Computed values

Calculations on PdTh2Se4 [Fdd2, #43] with r2SCAN+rVV10 yield an occupied Se 4p band center relative to the valence band maximum of -2.91 eV.
Calculations on Cd2Sn2AsP3 [C2, #5] with r2SCAN+rVV10 yield an occupied As 4s band center relative to the valence band maximum of -10.65 eV, an As 4p orbital occupancy per atom of 4.0, an occupied As 4p band center relative to the valence band maximum of -2.44 eV, a P 3p orbital occupancy per atom of 4.1 and an occupied P 3p band center relative to the valence band maximum of -2.70 eV.
With r2SCAN+rVV10, we obtain for Rb2NbBr5Cl [I4mm, #107] an occupied Cl 3p band center relative to the valence band maximum of -4.00 eV.
Calculations on CsHg2S2Cl [Pmmn] with r2SCAN+rVV10 yield an occupied Cl 3p band center relative to the valence band maximum of -1.05 eV.
With r2SCAN+rVV10, we obtain for KYCdBr6 [P-31c] an occupied Br 4p band center relative to the valence band maximum of -1.07 eV.
Calculations on Ce2I3Cl3 [P-6, #174] with r2SCAN+U yield an occupied Cl 3p band center relative to the valence band maximum of -2.80 eV.
With r2SCAN+rVV10, we obtain for KTl2In3Cl6 [C2/m] an occupied In 5s band center relative to the valence band maximum of -2.27 eV, an In 5p orbital occupancy per atom of 0.8, a Cl 3p orbital occupancy per atom of 5.5 and an occupied Cl 3p band center relative to the valence band maximum of -2.77 eV.
Calculations on RbNbH2Cl8 [P-1] with r2SCAN+rVV10 yield an occupied Cl 3p band center relative to the valence band maximum of -1.48 eV.
With r2SCAN+rVV10, we obtain for SrSb6S8I4 [P-1, #2] an occupied I 5p band center relative to the valence band maximum of -1.38 eV.
With r2SCAN+rVV10, we obtain for Sr2GeSe2S2 [Ama2, #40] an occupied S 3p band center relative to the valence band maximum of -1.85 eV.
Calculations on NpI2Cl5 [P-1, #2] with r2SCAN+rVV10 yield an occupied Cl 3p band center relative to the valence band maximum of -2.32 eV.
With r2SCAN+rVV10, we obtain for YAg5Te4 [Immm, #71] an occupied Te 5p band center relative to the valence band maximum of -3.28 eV.